Simulation summary

With r2SCAN meta-GGA, we obtain for PrZnSbO in P4/nmm, no. 129 a cv at 298 K of 0.266 kJ/(kg K).
Calculations on BaInCrF6 in P3m1 with r2SCAN+U yield a cv at 298 K of 0.470 kJ/(kg K).
Calculations on V₂SiO₄ in Pnma, no. 62 with r2SCAN+U yield a cv at 298 K of 0.621 kJ/(kg K).
With r2SCAN+rVV10, we obtain for αII-vanadyl phosphate a cv at 298 K of 0.688 kJ/(kg K).